Computed values

At the GGA-PBEsol level, ScHfIr₂ in I4/mmm, tetragonal (remark: without LO-TO splitting) shows a top zone-centre optical mode of 272 1/cm.

According to r2SCAN meta-GGA, Mg₃Pd₂Pt in P3̄m1, trigonal has an interband imaginary permittivity ε″ at 3 eV of 7.3 and an interband imaginary permittivity ε″ at 5 eV of 4.2.